{"compound": "Mg4Ca7BaO12", "space_group": "P3m1", "method": "PBE0", "cell volume [Å³]": 308.9, "number of formula units Z": 1}
{"compound": "SbO2F", "space_group": "Cc", "method": "PET-OMat-S+D3(BJ) (machine-learned potential)", "cell volume [Å³]": 203.7, "number of atoms in the cell": 16}
{"compound": "Sc3Ga2AlN6", "space_group": "Cm", "method": "MACE-MPA-0 (machine-learned potential)", "cell volume [Å³]": 306.7, "number of formula units Z": 2}
{"compound": "ZnSrSi", "space_group": "P-6m2", "method": "PET-OMat-S (machine-learned potential)", "cell volume [Å³]": 73.01, "number of formula units Z": 1}
{"compound": "SrSnSe2", "space_group": "C2/c", "method": "r²SCAN+rVV10", "cell volume [Å³]": 474.6, "number of formula units Z": 4, "volume per atom [Å³]": 29.66}
{"compound": "Zr3NbO8", "space_group": "P-43m", "method": "SCAN", "cell volume (12 atoms) [Å³]": 132.5}
{"compound": "2H-aluminium nitride", "method": "PW91", "cell volume [Å³]": 42.69, "number of atoms in the cell": 4}
{"compound": "WGe5C6", "space_group": "C222", "method": "GFN1-xTB (tight binding)", "cell volume (Z = 2) [Å³]": 309.6, "volume per atom [Å³]": 12.90}
{"compound": "AlCuPt6", "space_group": "P4/mmm", "method": "PBEsol", "cell volume [Å³]": 114.9, "number of atoms in the cell": 8}
{"compound": "ScTi2Co3", "space_group": "P4/mmm", "method": "PBEsol", "cell volume [Å³]": 80.17, "number of atoms in the cell": 6}
{"compound": "Zr2Ga", "space_group": "I4/mcm", "method": "r²SCAN", "cell volume (Z = 4) [Å³]": 244.1}
{"compound": "Zr3Sc4Ge2N10", "space_group": "P-3m1", "method": "r²SCAN", "cell volume [Å³]": 224.6, "number of atoms in the cell": 19}
{"compound": "Y3ScCu4", "space_group": "Im-3m", "method": "LDA", "cell volume [Å³]": 293.1, "number of atoms in the cell": 16}
{"compound": "BiAg3Se4", "space_group": "P-43m", "method": "r²SCAN", "cell volume (8 atoms) [Å³]": 226.2, "volume per atom [Å³]": 28.27}
{"compound": "Sn3ZrSSe7", "space_group": "P3m1", "method": "HSE06+D3", "cell volume (Z = 1) [Å³]": 312.4, "volume per atom [Å³]": 26.04}
{"compound": "CdHgS2", "space_group": "P3m1", "method": "rev-vdW-DF2", "cell volume [Å³]": 105.1, "number of formula units Z": 1}